DFT results

SrAgInF6 [P42nm] / r²SCAN / energy offset between the first and second valence bands: 0.00 eV
Al2Au8Ca [C2/m] / r²SCAN / magnitude of e²qQ/h at the Al site: 3.76 MHz / Al NQR frequency ν_NQR (highest line): 1.00 MHz
SrZnUO5 [C2/c] / r²SCAN / energy offset between the first and second valence bands: 0.26 eV
MoGaYO6 [Pna2_1] / r2SCAN+rVV10 / mean atomic volume: 11.3 Å³ per atom
amorphous Hf51Zr37Al12 oxide / r²SCAN (remark: a learned potential made the glass) / ε_s: 20.845
CuAgBa2Se2F2 [P-4m2] / r²SCAN / electron DOS effective mass: 0.34 m_e / N_C (300 K): 5e+18 cm⁻³ / energy offset of the second conduction band from the first: 0.60 eV / hole mass: 1.1 m_e / density of states effective mass of holes: 3.5 m_e / effective density of states in the valence band at room temperature: 1.6e+20 cm⁻³
Sn0.125Ge0.875/Si0.25Ge0.625Sn0.125 interface, strained to Ge0.885Sn0.115 (001) / HSE06 + spin-orbit coupling / barrier height for electrons going from Sn0.125Ge0.875 to Si0.25Ge0.625Sn0.125: 0.256 eV / barrier height for holes going from Sn0.125Ge0.875 to Si0.25Ge0.625Sn0.125: 0.155 eV / calculated E_g(Sn0.125Ge0.875): 0.277 eV / calculated E_g(Si0.25Ge0.625Sn0.125): 0.688 eV
C13H17BrClNO2 [P2_1] / r2SCAN+rVV10 shifted to the HSE06 gap / refractive index in the long-wavelength limit: 1.67 / optical dielectric constant: 2.77 / real part of the complex refractive index at 589 nm: 1.69 / long-wavelength Δn: 0.137 / birefringence Δn at 589 nm: 0.151 / ν_d: 46